First-principles data

According to G₀W₀@PBE, Pb2O3 in P21/c (with r2SCAN cell and atomic positions) has a calculated E_g^dir of 2.10 eV.